Computed values

CsCuRu2O8 [R-3]
functional: r2SCAN
cell volume per atom: 17 A^3/atom